Simulation summary

At the HISS level, the (10-10) Mg3RuPd2Sn3 surface (P-62m) (19.7 Å film) (remark: doubtful: it includes the strain energy of another functional's geometry) shows a surface energy per unit area of 1.09 J m⁻². At the DFT (r2SCAN) level, the (311) surface of NbRhGe (F-43m) (remark: may be polar) shows a surface energy per unit area of 2.48 J m⁻². According to DFT (r2SCAN), the (001) CuAl2-type dichromium boride surface (no spin) has a surface energy per unit area of 3.85 J m⁻². At the BEEF-vdW level, the (100) Cd2OSe surface (Cmc2_1) (9.3 Å film) (remark: doubtful: it includes the strain energy of another functional's geometry) shows a surface energy per unit area of 0.53 J m⁻². According to r2SCAN+rVV10, the (01-12) InSnBr3 surface (R3c) (remark: perhaps lowered by a distortion) has a surface energy per unit area of 0.21 J m⁻². At the r2SCAN+rVV10 level, the (031) KGe3AsP2 surface (Pmc2_1) (remark: perhaps lowered by a distortion) shows a surface energy per unit area of 0.57 J m⁻². At the r2SCAN+rVV10 level, the (001) IrBi2 surface (P2_1/c) (outermost layer Bi, subsurface Bi and Ir) shows a surface energy per unit area of 1.08 J m⁻². According to DFT (r2SCAN), the (10-11) Chevrel-phase KMo6S8 surface (outermost layer a half-occupied layer of K, subsurface S) has a surface energy per unit area of 0.38 J m⁻². At the r2SCAN+U level, the (110) surface of MgFe2O4 (P4122) (remark: may be polar) shows a surface energy per unit area of 1.65 J m⁻². According to DFT (r2SCAN), the (100) NdAg6Zn6 surface (Immm) has a surface energy per unit area of 1.11 J m⁻². At the DFT (r2SCAN) level, the (130) SrLuCuS3 surface (Cmcm) shows a surface energy per unit area of 0.58 J m⁻². According to DFT (r2SCAN), the (0001) ThAuSi surface (P-6m2) (outermost layer a half-occupied layer of Th, subsurface AuSi) has a surface energy per unit area of 1.86 J m⁻². At the DFT (PBEsol) level, the (010) surface of YScInN3 (Pmmn) (4.7 Å film) shows a surface energy per unit area of 0.96 J m⁻². At the DFT (r2SCAN) level, the (01-15) Fe9Si surface (R-3m) shows a surface energy per unit area of 2.42 J m⁻². At the DFT (r2SCAN) level, the (101) ordered Ba1.5Sr0.5CaMoO6 surface (P-4m2) (remark: perhaps lowered by a distortion) shows a surface energy per unit area of 1.08 J m⁻². At the DFT (r2SCAN) level, the (11-1) wolframite indium tantalate surface (outermost layer O, subsurface O and O) shows a surface energy per unit area of 1.08 J m⁻². At the DFT (r2SCAN) level, the (150) TlFe2S2 surface (Cmcm) (outermost layer S, subsurface TlFe2) shows a surface energy per unit area of 0.50 J m⁻². At the DFT (r2SCAN) level, the (21-31) La3AsS3 surface (R3c) (remark: may be polar) shows a surface energy per unit area of 0.89 J m⁻². According to r2SCAN+D4, a (011)-oriented surface of cyclododecasulfur (sulphur) has a surface energy per unit area of 0.11 J m⁻². According to DFT (r2SCAN), the (001) CuSbTe surface (Pbcn) has a surface energy per unit area of 0.35 J m⁻². According to DFT (r2SCAN), the (001) ordered Mg0.5Cd0.5SnAs2 surface (I-4) has a surface energy per unit area of 0.70 J m⁻². At the r2SCAN+rVV10 level, the (001) surface of KSb2Se4 (P-1) shows a surface energy per unit area of 0.28 J m⁻². According to DFT (r2SCAN), the (151) Y2InSn3 surface (Cmmm) has a surface energy per unit area of 0.73 J m⁻². According to r2SCAN+U, the (011) NaBaCr2F9 surface (P2_1/c) has a surface energy per unit area of 0.54 J m⁻². At the DFT (r2SCAN) level, the (130) Bi2MoO6 surface (Cmce) shows a surface energy per unit area of 0.49 J m⁻². According to DFT (r2SCAN), the (22-1) beta-hafnium molybdate surface (remark: perhaps lowered by a distortion) has a surface energy per unit area of 0.66 J m⁻². According to DFT (r2SCAN), the (061) Pr5W10Si10C3 surface (Cmmm) has a surface energy per unit area of 1.94 J m⁻². According to DFT-LDA, the (123) Ni5Be4Si2 surface (Immm) (no spin) has a surface energy per unit area of 2.22 J m⁻². At the DFT (r2SCAN) level, the (100) surface of Mg4CuGa (I422) (ending in half a plane of CuGa over 2 Mg) shows a surface energy per unit area of 1.02 J m⁻². At the DFT (r2SCAN) level, a (110)-oriented surface of Au2S (aurous sulfide) (Pn-3m) (remark: may be polar) shows a surface energy per unit area of 0.83 J m⁻². According to DFT (r2SCAN), the (100) LaSbS3 surface (Pna2_1) has a surface energy per unit area of 0.35 J m⁻². According to DFT (r2SCAN), the (10-14) HfNbC2 surface (R-3m) (outermost layer HfNbC2, subsurface HfNbC2) has a surface energy per unit area of 1.67 J m⁻².